Within r2SCAN, trigonal Rb$_3$Li$_2$HgF$_9$ (P$\bar{3}$m1) is found to have a formation energy of -2.41 eV per atom.